First-principles data

At the HSE06 hybrid DFT level, monoclinic Cl₅KMgZn (No. 15) shows a calculated direct band gap of 6.04 eV and a calculated Eg^SOC of 6.03 eV.